Calculated properties

- CGe4Sn (space group I-4m2, no. 119), -0.75% isotropic strain within the (001) plane: PBEsol V/N 20.3 A^3/atom
- Pt4SeS3 (space group I-42m): HSE06 V/N 19.4 A^3/atom
- Pt3Ru (space group Cmmm, no. 65): HSE06 V/N 14.6 A^3/atom
- I6K2TlY (space group R3, no. 146): PBEsol V/N 45.2 A^3/atom
- ordered Hf0.5Zr0.5O2 (space group Pc, no. 7): r2SCAN V/N 11.7 A^3/atom
- CMoNNb (space group R3m, no. 160): r2SCAN+rVV10 V/N 10.8 A^3/atom
- ordered Mg0.4Cd0.6Te (space group R3m, no. 160), -3% isotropic strain within the (10-10) plane: HSE06 V/N 33.6 A^3/atom
- Br6GeSr (space group R-3m, no. 166): HSE06 (remark: doubtful: it relaxed to a cell whose proportions differ from the given one's by over 8%) V/N 42.6 A^3/atom